Calculated properties

Calculations on La₄BiSb₂ (I4̄2d) with r2SCAN+rVV10 yield a La 5d projected DOS at the Fermi level (states/eV per La atom) of 1.56, a La 4f projected DOS at the Fermi level (states/eV per La atom) of 0.12, a Bi 6s projected DOS at the Fermi level (states/eV per Bi atom) of 0.008, a Bi 6p projected DOS at the Fermi level (states/eV per Bi atom) of 0.15, a Sb 5s projected DOS at the Fermi level (states/eV per Sb atom) of 0.009 and a Sb 5p projected DOS at the Fermi level (states/eV per Sb atom) of 0.14. With r²SCAN, we obtain for Sc6Ge2AsTe3 (C2/m) a Te 5p projected DOS at the Fermi level (states/eV per Te atom) of 0.047. With r2SCAN+rVV10, we obtain for Cu₂GeTe₂Se (Cmc2₁) a Cu 3d projected DOS at the Fermi level (states/eV per Cu atom) of 0.040, a Ge 4s projected DOS at the Fermi level (states/eV per Ge atom) of 0.026, a Ge 4p projected DOS at the Fermi level (states/eV per Ge atom) of 0.017, a Te 5s projected DOS at the Fermi level (states/eV per Te atom) of 0.001, a Te 5p projected DOS at the Fermi level (states/eV per Te atom) of 0.074 and a Se 4p projected DOS at the Fermi level (states/eV per Se atom) of 0.056. With r²SCAN, we obtain for Ti₄VGa₅ (P4/mmm) a Ti 3d projected DOS at the Fermi level (states/eV per Ti atom) of 0.93, a V 3d projected DOS at the Fermi level (states/eV per V atom) of 0.68, a Ga 4s projected DOS at the Fermi level (states/eV per Ga atom) of 0.010 and a Ga 4p projected DOS at the Fermi level (states/eV per Ga atom) of 0.12. With r²SCAN, we obtain for Ag₂Au₃Sn₂ (P1̄) an Ag 4d projected DOS at the Fermi level (states/eV per Ag atom) of 0.043, an Au 5d projected DOS at the Fermi level (states/eV per Au atom) of 0.087, a Sn 5s projected DOS at the Fermi level (states/eV per Sn atom) of 0.079 and a Sn 5p projected DOS at the Fermi level (states/eV per Sn atom) of 0.50. With r²SCAN, we obtain for Sr₂RhC₂ (P3̄m1) a Sr 4d projected DOS at the Fermi level (states/eV per Sr atom) of 0.75, a Rh 4d projected DOS at the Fermi level (states/eV per Rh atom) of 0.27 and a C 2p projected DOS at the Fermi level (states/eV per C atom) of 0.20. Calculations on Y₄Te₇ (P4̄2m) with r2SCAN+rVV10 yield an Y 4d projected DOS at the Fermi level (states/eV per Y atom) of 0.17, a Te 5s projected DOS at the Fermi level (states/eV per Te atom) of 0.006 and a Te 5p projected DOS at the Fermi level (states/eV per Te atom) of 0.094. Calculations on YScTeSe (R3m) with r²SCAN yield an Y 4d projected DOS at the Fermi level (states/eV per Y atom) of 0.21, a Sc 3d projected DOS at the Fermi level (states/eV per Sc atom) of 0.22, a Te 5s projected DOS at the Fermi level (states/eV per Te atom) of 0.003, a Te 5p projected DOS at the Fermi level (states/eV per Te atom) of 0.016 and a Se 4p projected DOS at the Fermi level (states/eV per Se atom) of 0.013. Calculations on TaRuRhIr (Pmmm) with r²SCAN yield a Ta 5d projected DOS at the Fermi level (states/eV per Ta atom) of 0.27, a Ru 4d projected DOS at the Fermi level (states/eV per Ru atom) of 1.12, a Rh 4d projected DOS at the Fermi level (states/eV per Rh atom) of 0.53 and an Ir 5d projected DOS at the Fermi level (states/eV per Ir atom) of 0.54. With r²SCAN, we obtain for EuPtGe₃ (I4mm) a Eu 5d projected DOS at the Fermi level (states/eV per Eu atom) of 0.20, a Eu 4f projected DOS at the Fermi level (states/eV per Eu atom) of 0.50, a Pt 5d projected DOS at the Fermi level (states/eV per Pt atom) of 0.19, a Ge 4s projected DOS at the Fermi level (states/eV per Ge atom) of 0.046 and a Ge 4p projected DOS at the Fermi level (states/eV per Ge atom) of 0.27. Calculations on Gd₂Co₃Zn₁₄ (R3̄m) with r²SCAN yield a Gd 5d projected DOS at the Fermi level (states/eV per Gd atom) of 0.83, a Gd 4f projected DOS at the Fermi level (states/eV per Gd atom) of 0.028, a Co 3d projected DOS at the Fermi level (states/eV per Co atom) of 0.93 and a Zn 3d projected DOS at the Fermi level (states/eV per Zn atom) of 0.011. With r²SCAN, we obtain for Ti₃AgZn₄ (Pmmm) a Ti 3d projected DOS at the Fermi level (states/eV per Ti atom) of 1.21, an Ag 4d projected DOS at the Fermi level (states/eV per Ag atom) of 0.050 and a Zn 3d projected DOS at the Fermi level (states/eV per Zn atom) of 0.016. With r²SCAN, we obtain for CaMg6Ga2 (P4/mmm) a Ca 3d projected DOS at the Fermi level (states/eV per Ca atom) of 0.31, a Ga 4s projected DOS at the Fermi level (states/eV per Ga atom) of 0.045 and a Ga 4p projected DOS at the Fermi level (states/eV per Ga atom) of 0.48. With r²SCAN, we obtain for Mg₄In₃ (I4/mmm) an In 5s projected DOS at the Fermi level (states/eV per In atom) of 0.12 and an In 5p projected DOS at the Fermi level (states/eV per In atom) of 0.40. With r²SCAN, we obtain for Pd2ZrGa (Fm-3m) a Pd 4d projected DOS at the Fermi level (states/eV per Pd atom) of 0.38, a Zr 4d projected DOS at the Fermi level (states/eV per Zr atom) of 1.10, a Ga 4s projected DOS at the Fermi level (states/eV per Ga atom) of 0.034 and a Ga 4p projected DOS at the Fermi level (states/eV per Ga atom) of 0.50. Calculations on SrAuIn₂ (P2₁/m) with r²SCAN yield a Sr 4d projected DOS at the Fermi level (states/eV per Sr atom) of 0.41, an Au 5d projected DOS at the Fermi level (states/eV per Au atom) of 0.073, an In 5s projected DOS at the Fermi level (states/eV per In atom) of 0.037 and an In 5p projected DOS at the Fermi level (states/eV per In atom) of 0.43. Calculations on ScPdZn (P6̄2m) with r²SCAN yield a Sc 3d projected DOS at the Fermi level (states/eV per Sc atom) of 1.30, a Pd 4d projected DOS at the Fermi level (states/eV per Pd atom) of 0.15 and a Zn 3d projected DOS at the Fermi level (states/eV per Zn atom) of 0.010. With r²SCAN, we obtain for SrMgPt2Ga2 (P-3m1) a Sr 4d projected DOS at the Fermi level (states/eV per Sr atom) of 0.31, a Pt 5d projected DOS at the Fermi level (states/eV per Pt atom) of 0.23, a Ga 4s projected DOS at the Fermi level (states/eV per Ga atom) of 0.061 and a Ga 4p projected DOS at the Fermi level (states/eV per Ga atom) of 0.56. Calculations on CsAg₃Br₆ (P1) with r2SCAN+rVV10 yield an Ag 4d projected DOS at the Fermi level (states/eV per Ag atom) of 0.10 and a Br 4p projected DOS at the Fermi level (states/eV per Br atom) of 0.12. With r²SCAN, we obtain for Hf₄Cr₂In₅ (P2/m) a Hf 5d projected DOS at the Fermi level (states/eV per Hf atom) of 0.48, a Cr 3d projected DOS at the Fermi level (states/eV per Cr atom) of 0.40, an In 5s projected DOS at the Fermi level (states/eV per In atom) of 0.016 and an In 5p projected DOS at the Fermi level (states/eV per In atom) of 0.17. Calculations on Sc₃CoGa₂ (Pnma) with r²SCAN yield a Sc 3d projected DOS at the Fermi level (states/eV per Sc atom) of 0.54, a Co 3d projected DOS at the Fermi level (states/eV per Co atom) of 0.56, a Ga 4s projected DOS at the Fermi level (states/eV per Ga atom) of 0.009 and a Ga 4p projected DOS at the Fermi level (states/eV per Ga atom) of 0.32. With r²SCAN, we obtain for HfTaGa₆ (P4/mmm) a Hf 5d projected DOS at the Fermi level (states/eV per Hf atom) of 0.36, a Ta 5d projected DOS at the Fermi level (states/eV per Ta atom) of 0.40, a Ga 4s projected DOS at the Fermi level (states/eV per Ga atom) of 0.008 and a Ga 4p projected DOS at the Fermi level (states/eV per Ga atom) of 0.063. With r²SCAN, we obtain for Y₃Cu₂ (Cmmm) an Y 4d projected DOS at the Fermi level (states/eV per Y atom) of 0.99 and a Cu 3d projected DOS at the Fermi level (states/eV per Cu atom) of 0.061. With r²SCAN, we obtain for La₆In₅Sn (Immm) a La 5d projected DOS at the Fermi level (states/eV per La atom) of 0.40, a La 4f projected DOS at the Fermi level (states/eV per La atom) of 0.075, an In 5s projected DOS at the Fermi level (states/eV per In atom) of 0.053, an In 5p projected DOS at the Fermi level (states/eV per In atom) of 0.22, a Sn 5s projected DOS at the Fermi level (states/eV per Sn atom) of 0.051 and a Sn 5p projected DOS at the Fermi level (states/eV per Sn atom) of 0.20. Calculations on Gd3Pt2In3 (P-62m) with r²SCAN yield a Gd 5d projected DOS at the Fermi level (states/eV per Gd atom) of 0.71, a Gd 4f projected DOS at the Fermi level (states/eV per Gd atom) of 0.048, a Pt 5d projected DOS at the Fermi level (states/eV per Pt atom) of 0.15, an In 5s projected DOS at the Fermi level (states/eV per In atom) of 0.037 and an In 5p projected DOS at the Fermi level (states/eV per In atom) of 0.48. Calculations on HoNiSn (P-62m) with r²SCAN yield a Ho 5d projected DOS at the Fermi level (states/eV per Ho atom) of 0.36, a Ni 3d projected DOS at the Fermi level (states/eV per Ni atom) of 0.31, a Sn 5s projected DOS at the Fermi level (states/eV per Sn atom) of 0.023 and a Sn 5p projected DOS at the Fermi level (states/eV per Sn atom) of 0.19. Calculations on Zr₅Ru₄Ir (P4/mmm) with r²SCAN yield a Zr 4d projected DOS at the Fermi level (states/eV per Zr atom) of 0.27, a Ru 4d projected DOS at the Fermi level (states/eV per Ru atom) of 0.29 and an Ir 5d projected DOS at the Fermi level (states/eV per Ir atom) of 0.47. With r2SCAN+rVV10, we obtain for Sb4Te2S (R-3m) a Sb 5s projected DOS at the Fermi level (states/eV per Sb atom) of 0.001, a Sb 5p projected DOS at the Fermi level (states/eV per Sb atom) of 0.009, a Te 5s projected DOS at the Fermi level (states/eV per Te atom) of 0.002, a Te 5p projected DOS at the Fermi level (states/eV per Te atom) of 0.006 and a S 3p projected DOS at the Fermi level (states/eV per S atom) of 0.001. Calculations on Zr₂Ta₄C₃As₃ (C2/c) with r²SCAN yield a Zr 4d projected DOS at the Fermi level (states/eV per Zr atom) of 0.28, a Ta 5d projected DOS at the Fermi level (states/eV per Ta atom) of 0.40, a C 2p projected DOS at the Fermi level (states/eV per C atom) of 0.054, an As 4s projected DOS at the Fermi level (states/eV per As atom) of 0.009 and an As 4p projected DOS at the Fermi level (states/eV per As atom) of 0.081. Calculations on Ca₅Mg₂Ni₂ (Cmce) with r²SCAN yield a Ca 3d projected DOS at the Fermi level (states/eV per Ca atom) of 0.45 and a Ni 3d projected DOS at the Fermi level (states/eV per Ni atom) of 0.28. With r²SCAN, we obtain for Mg3Pd12Cu (P4/mmm) a Pd 4d projected DOS at the Fermi level (states/eV per Pd atom) of 1.08 and a Cu 3d projected DOS at the Fermi level (states/eV per Cu atom) of 0.16. Calculations on Ta₃WMo₈ (P1) with r²SCAN yield a Ta 5d projected DOS at the Fermi level (states/eV per Ta atom) of 0.33, a W 5d projected DOS at the Fermi level (states/eV per W atom) of 0.30 and a Mo 4d projected DOS at the Fermi level (states/eV per Mo atom) of 0.36.